DFT results

B2 RuSc / anisotropic Eliashberg theory in PBEsol / superconducting temperature by anisotropic Eliashberg theory: 0.5 K
CaTl$_2$Y in Fm$\bar{3}$m / anisotropic Eliashberg theory in PBEsol / superconducting temperature by anisotropic Eliashberg theory: 0.6 K